First-principles data

Task: estimate the vdW-DF3-opt2 result for the (100) surface of CaScSe2 (space group P4/nmm) (6.0 Å film) (remark: doubtful: it includes the strain energy of another functional's geometry).
Answer: E_surf 1.00 J/m²

Q: What does r²SCAN+rVV10 with HSE06 band edges give for PbO(100) grown on rhombohedral Al2O3(0001)?
A: The VBM of PbO relative to Al2O3 is 0.776 eV and the CBM of PbO relative to Al2O3 is -4.52 eV.